With PBEsol, harmonic, at constant volume, we obtain for ThCr2Si2-type SmCo₂P₂ a constant-volume heat capacity at 298 K (PBEsol, harmonic approximation) of 110.0 J/(mol K).

With PBEsol, harmonic, at constant volume, we obtain for TbFeN₂ (P4/mmm) a constant-volume heat capacity at 298 K (PBEsol, harmonic approximation) of 78.0 J/(mol K).

With PBEsol, harmonic, at constant volume, we obtain for GdMnOsH6 (F-43m) (element: H) a constant-volume heat capacity at 298 K (PBEsol, harmonic approximation) of 125.1 J/(mol K).

Calculations on HfAu₃ (Pmmn) (element: Au) with PBEsol, harmonic, at constant volume yield a constant-volume heat capacity at 298 K (PBEsol, harmonic approximation) of 97.6 J/(mol K).

With PBEsol, harmonic, at constant volume, we obtain for KNa(N3)2 (C2/m) a constant-volume heat capacity at 298 K (PBEsol, harmonic approximation) of 144.8 J/(mol K).

With PBEsol, harmonic, at constant volume, we obtain for CrB-type ScSi (Cmcm) a constant-volume heat capacity at 298 K (PBEsol, harmonic approximation) of 43.6 J/(mol K).

With PBEsol, harmonic, at constant volume, we obtain for TbCo₂B₂ (I4/mmm) a constant-volume heat capacity at 298 K (PBEsol, harmonic approximation) of 97.0 J/(mol K).

Calculations on Ti₂MoGe₂ (P4/mbm) (element: Ge) with PBEsol, harmonic, at constant volume yield a constant-volume heat capacity at 298 K (PBEsol, harmonic approximation) of 113.0 J/(mol K).

With PBEsol, harmonic, at constant volume, we obtain for CsIBr (I4/mmm) a constant-volume heat capacity at 298 K (PBEsol, harmonic approximation) of 74.1 J/(mol K).

Calculations on Li₃Mo₂N₄ (R3̄m) with PBEsol, harmonic, at constant volume yield a constant-volume heat capacity at 298 K (PBEsol, harmonic approximation) of 151.2 J/(mol K).

Calculations on Li₂SiF₆ (P4₂/m) with PBEsol, harmonic, at constant volume yield a constant-volume heat capacity at 298 K (PBEsol, harmonic approximation) of 170.1 J/(mol K).

Calculations on LiNdPb₆ (Fm3̄m) (element: Li) with PBEsol, harmonic, at constant volume yield a constant-volume heat capacity at 298 K (PBEsol, harmonic approximation) of 196.8 J/(mol K).

With PBEsol, harmonic, at constant volume, we obtain for ScHfAl₃C₄ (P6₃mc) a constant-volume heat capacity at 298 K (PBEsol, harmonic approximation) of 159.3 J/(mol K).

Calculations on CsLiThTe₃ (Cmcm) (element: Cs) with PBEsol, harmonic, at constant volume yield a constant-volume heat capacity at 298 K (PBEsol, harmonic approximation) of 143.4 J/(mol K).

Calculations on KGaAl (P4/nmm) with PBEsol, harmonic, at constant volume yield a constant-volume heat capacity at 298 K (PBEsol, harmonic approximation) of 71.7 J/(mol K).

With PBEsol, harmonic, at constant volume, we obtain for PaAu₂Al₂ (I4/mmm) (element: Au) a constant-volume heat capacity at 298 K (PBEsol, harmonic approximation) of 116.5 J/(mol K).

Calculations on LaYAg₂Te₄ (P3̄m1) (element: Ag) with PBEsol, harmonic, at constant volume yield a constant-volume heat capacity at 298 K (PBEsol, harmonic approximation) of 196.0 J/(mol K).

With PBEsol, harmonic, at constant volume, we obtain for B2 ThTe a constant-volume heat capacity at 298 K (PBEsol, harmonic approximation) of 48.8 J/(mol K).

Calculations on Sr₂AlSbO₆ (R3̄) (element: Sb) with PBEsol, harmonic, at constant volume yield a constant-volume heat capacity at 298 K (PBEsol, harmonic approximation) of 196 J/(mol K).

With PBEsol, harmonic, at constant volume, we obtain for Li4TcO5 (I4/m) a constant-volume heat capacity at 298 K (PBEsol, harmonic approximation) of 187 J/(mol K).

Calculations on MgAl₂Ge₂ (P3̄m1) (element: Ge) with PBEsol, harmonic, at constant volume yield a constant-volume heat capacity at 298 K (PBEsol, harmonic approximation) of 115.0 J/(mol K).

With PBEsol, harmonic, at constant volume, we obtain for BaAu2Si2 (I4/mmm) (element: Au) a constant-volume heat capacity at 298 K (PBEsol, harmonic approximation) of 118.0 J/(mol K).

With PBEsol, harmonic, at constant volume, we obtain for Rh₃Pb₇ (Im3̄m) a constant-volume heat capacity at 298 K (PBEsol, harmonic approximation) of 245 J/(mol K).

With PBEsol, harmonic, at constant volume, we obtain for LuBe₅ (P6/mmm) (element: Lu) a constant-volume heat capacity at 298 K (PBEsol, harmonic approximation) of 106.8 J/(mol K).

Calculations on Ba2CdWO6 (I4/m) with PBEsol, harmonic, at constant volume yield a constant-volume heat capacity at 298 K (PBEsol, harmonic approximation) of 207 J/(mol K).

Calculations on NiSiSe (Pca2₁) with PBEsol, harmonic, at constant volume yield a constant-volume heat capacity at 298 K (PBEsol, harmonic approximation) of 66.6 J/(mol K).

With PBEsol, harmonic, at constant volume, we obtain for Li2SrAs2 (I4/mmm) a constant-volume heat capacity at 298 K (PBEsol, harmonic approximation) of 112.0 J/(mol K).

Calculations on Zr₆OsBi₂ (P6̄2m) (element: Os) with PBEsol, harmonic, at constant volume yield a constant-volume heat capacity at 298 K (PBEsol, harmonic approximation) of 216.0 J/(mol K).

Calculations on LiMn₂FeO₆ (R3) with PBEsol, harmonic, at constant volume yield a constant-volume heat capacity at 298 K (PBEsol, harmonic approximation) of 183 J/(mol K).

Calculations on TiSb₂ (I4/mcm) (element: Sb) with PBEsol, harmonic, at constant volume yield a constant-volume heat capacity at 298 K (PBEsol, harmonic approximation) of 70.8 J/(mol K).

Calculations on ZnBrCl (Pna2₁) with PBEsol, harmonic, at constant volume yield a constant-volume heat capacity at 298 K (PBEsol, harmonic approximation) of 71.1 J/(mol K).

With PBEsol, harmonic, at constant volume, we obtain for BaY2O4 (Fd-3m) a constant-volume heat capacity at 298 K (PBEsol, harmonic approximation) of 147.7 J/(mol K).